Simulation summary

formula & space group & method & real permittivity ε′ at 633 nm & imaginary part of the dielectric function at 633 nm \\
\hline
Rh6In2C & Fm-3m & DFT (r2SCAN) & -7.0 & 29 \\